GGA-PBEsol run on In2Ga2AlN5 (space group R3m) finished: formation energy = -0.43 eV per atom
r²SCAN+rVV10 run on YGa2(0001) on top of TiN(100) finished: work of separation = 1.81 J/m², shortest distance across = 2.39 Å, contact potential = 0.964 eV